Computed values

Pd₃NbTi₄ (P4/mmm, #123) was studied in r²SCAN, where its shear modulus equals 39.3 GPa, its Young's modulus equals 108 GPa, its Poisson ratio equals 0.38, its density equals 7.78 g/cm³, its hydrostatic bulk modulus equals 150 GPa and its universal anisotropy index equals 4.1.